Q: What does r²SCAN+rVV10 and r²SCAN give for GaLaSe2 (space group Cm)?
A: The stiffness matrix element C11 is 99.4 GPa, the stiffness matrix element C12 is 41.7 GPa, the stiffness matrix element C13 is 37.6 GPa, the stiffness matrix element C22 is 97.8 GPa, the stiffness matrix element C23 is 37.3 GPa and the stiffness matrix element C33 is 137 GPa.

Q: What does r2SCAN give for Zr2Ru5InB2 (space group P4/mbm)?
A: The stiffness matrix element C11 is 345 GPa, the stiffness matrix element C12 is 193 GPa, the stiffness matrix element C13 is 150 GPa, the stiffness matrix element C33 is 410 GPa, the stiffness matrix element C44 is 115 GPa and the stiffness matrix element C66 is 115 GPa.

Task: estimate the r2SCAN result for As2IrRuSr (space group I-4m2).
Answer: stiffness matrix element C11 202 GPa, stiffness matrix element C12 79.1 GPa, stiffness matrix element C13 56.7 GPa, stiffness matrix element C33 102 GPa, stiffness matrix element C44 15.1 GPa and stiffness matrix element C66 94.9 GPa

Task: estimate the r2SCAN result for Ni2PtTi3 (space group P2/m).
Answer: stiffness matrix element C11 283 GPa, stiffness matrix element C12 123 GPa, stiffness matrix element C13 128 GPa, stiffness matrix element C22 267 GPa, stiffness matrix element C23 132 GPa and stiffness matrix element C33 280 GPa

Q: What does r2SCAN give for Al2Au2CuSc2Zn (space group P-4m2)?
A: The stiffness matrix element C11 is 188 GPa, the stiffness matrix element C12 is 64.2 GPa, the stiffness matrix element C13 is 108 GPa, the stiffness matrix element C33 is 142 GPa, the stiffness matrix element C44 is 60.5 GPa and the stiffness matrix element C66 is 17.9 GPa.

Task: estimate the r²SCAN+rVV10 result for nickel(II) telluride (space group R-3m).
Answer: stiffness matrix element C11 93.5 GPa, stiffness matrix element C12 39.1 GPa, stiffness matrix element C13 27.1 GPa, stiffness matrix element C33 64.7 GPa, stiffness matrix element C44 16.9 GPa and stiffness matrix element C14 -3.1 GPa

Task: estimate the r2SCAN result for Au7Sn3Y3 (space group P6_3/m).
Answer: stiffness matrix element C11 136 GPa, stiffness matrix element C12 101 GPa, stiffness matrix element C13 69.6 GPa, stiffness matrix element C33 118 GPa and stiffness matrix element C44 30.2 GPa

Q: What does r2SCAN give for Al6Au3La2 (space group P-62m)?
A: The stiffness matrix element C11 is 151 GPa, the stiffness matrix element C12 is 55.9 GPa, the stiffness matrix element C13 is 78.4 GPa, the stiffness matrix element C33 is 107 GPa and the stiffness matrix element C44 is 37.3 GPa.

Q: What does r2SCAN give for Mo5Ta (space group C2/m)?
A: The stiffness matrix element C11 is 450 GPa, the stiffness matrix element C12 is 158 GPa, the stiffness matrix element C13 is 178 GPa, the stiffness matrix element C22 is 472 GPa, the stiffness matrix element C23 is 158 GPa and the stiffness matrix element C33 is 452 GPa.

Q: What does r2SCAN give for SrCaAu6 (space group Pm-3) (remark: elastically unstable)?
A: The stiffness matrix element C11 is 142 GPa, the stiffness matrix element C12 is 47.1 GPa and the stiffness matrix element C44 is -17.7 GPa.

Q: What does r2SCAN give for BiHf2InPd2 (space group I-42d)?
A: The stiffness matrix element C11 is 184 GPa, the stiffness matrix element C12 is 93.9 GPa, the stiffness matrix element C13 is 92.3 GPa, the stiffness matrix element C33 is 180 GPa, the stiffness matrix element C44 is 62.2 GPa and the stiffness matrix element C66 is 61.4 GPa.

Q: What does r²SCAN+rVV10 give for C4H10BaN8O6 (space group P-1)?
A: The stiffness matrix element C11 is 32.0 GPa, the stiffness matrix element C12 is 25.5 GPa, the stiffness matrix element C13 is 19.1 GPa, the stiffness matrix element C22 is 46.5 GPa, the stiffness matrix element C23 is 14.5 GPa and the stiffness matrix element C33 is 67.9 GPa.